Calculated properties

When V2MoRu (space group Fm-3m) is calculated with r²SCAN, the permittivity at 633 nm (ε1) is 6.6 and the permittivity at 633 nm (ε2) is 37.

We ran r²SCAN on Ca7Ag2Au2 (space group Imm2) and found that its permittivity at 633 nm (ε1) is -12 and its permittivity at 633 nm (ε2) is 8.2.

When YbPtSb (space group F-43m) is calculated with r²SCAN, the permittivity at 633 nm (ε1) is 12 and the permittivity at 633 nm (ε2) is 3.7.

When BaPt3Si (space group P4mm) is calculated with r²SCAN, the permittivity at 633 nm (ε2) is 20.

When CaPtZn11 (space group C2/m) is calculated with r²SCAN, the permittivity at 633 nm (ε1) is -15 and the permittivity at 633 nm (ε2) is 19.

When Hf4InSnB2 (space group P-6m2) is calculated with r²SCAN, the permittivity at 633 nm (ε1) is 1.5 and the permittivity at 633 nm (ε2) is 14.

We ran r²SCAN on Y3ThP4 (space group Cmmm) and found that its permittivity at 633 nm (ε1) is 10 and its permittivity at 633 nm (ε2) is 6.7.

We ran r²SCAN on LaMgSi (space group P4/nmm) and found that its permittivity at 633 nm (ε1) is 15 and its permittivity at 633 nm (ε2) is 27.

We ran r²SCAN on Zr8Pd3Au (space group P4/mmm) and found that its permittivity at 633 nm (ε1) is -6.2 and its permittivity at 633 nm (ε2) is 28.

When MgPd5Zn4 (space group P4/mmm) is calculated with r²SCAN, the permittivity at 633 nm (ε1) is -7.1 and the permittivity at 633 nm (ε2) is 10.

We ran r²SCAN on Ho3Ag4Sn4 (space group Immm) and found that its permittivity at 633 nm (ε1) is 7.2 and its permittivity at 633 nm (ε2) is 19.

When Mg5Au3Sn (space group P63/mcm) is calculated with r²SCAN, the permittivity at 633 nm (ε1) is -25 and the permittivity at 633 nm (ε2) is 15.